Simulation summary

r²SCAN run on BaSr₂Y₆O₁₂ (P6̄, hexagonal) finished: shear modulus of elasticity = 65 GPa, elastic modulus (E) = 166 GPa
r²SCAN run on Ti2NbRh2Al5 (P4/mbm) finished: shear modulus of elasticity = 91.3 GPa, elastic modulus (E) = 230 GPa, Poisson coefficient = 0.26, ρ = 5.62 g cm⁻³, bulk modulus under hydrostatic loading = 157 GPa, universal elastic anisotropy (A_U) = 0.10